{"formula": "CaCuGe2", "sg": "Cmcm", "case": "face: (0 1 0)", "xc": "r²SCAN", "E_surf of the energetically most favourable (010) termination [J/m^2]": 0.70, "Φ_(010) (most stable termination) [eV]": 2.11}